First-principles data

Crystal & Symmetry & Case & Theory & Result \\
\hline
Ta2Co3Ru & P63/mmc & - & r²SCAN & calculated band gap in the presence of spin-orbit coupling 0.00 eV \\
Cu$_{16}$ReB$_{15}$S$_{32}$ & P$\bar{4}$ & - & r2SCANh & calculated band gap in the presence of spin-orbit coupling 1.57 eV; mass density 4.33 g/cc; decomposition energy (negative if stable) 36 meV per atom \\
Sc0.369Y0.631N & Fm-3m & random alloy & HSE06 & calculated band gap in the presence of spin-orbit coupling 1.05 eV; calculated lowest direct bandgap 1.66 eV; calculated band gap bowing parameter -0.13 eV \\
MoNi2Pt & Pnma & - & r²SCAN & calculated band gap in the presence of spin-orbit coupling 0.00 eV \\
Nb$_6$PtIn & Pm$\bar{3}$ & - & r²SCAN & calculated band gap in the presence of spin-orbit coupling 0.00 eV \\
ZrCoIrZn & F-43m & - & r²SCAN & calculated band gap in the presence of spin-orbit coupling 0.00 eV \\
KTl$_2$RuBr$_8$ & P2/m & - & r2SCAN+rVV10 & calculated band gap in the presence of spin-orbit coupling 0.00 eV \\
Ba$_2$MgAu$_4$Zn$_3$ & P$\bar{4}$m2 & - & r²SCAN & calculated band gap in the presence of spin-orbit coupling 0.00 eV \\
Sc$_6$MnSn$_2$ & P$\bar{6}$2m & - & r²SCAN & calculated band gap in the presence of spin-orbit coupling 0.00 eV \\
Y$_6$SiTe$_3$Se$_2$ & C2/m & - & HSE06 & calculated band gap in the presence of spin-orbit coupling 0.00 eV \\
CaZrPt$_2$Ga$_2$ & P$\bar{3}$m1 & - & r²SCAN & calculated band gap in the presence of spin-orbit coupling 0.00 eV \\
Y$_3$IrPtAgIn$_3$ & P$\bar{6}$ & - & r²SCAN & calculated band gap in the presence of spin-orbit coupling 0.00 eV \\
FePd$_2$Pt$_2$ & I4/mmm & - & r²SCAN & calculated band gap in the presence of spin-orbit coupling 0.00 eV \\
BaInSn$_4$ & F$\bar{4}$3m & - & r²SCAN & calculated band gap in the presence of spin-orbit coupling 0.00 eV \\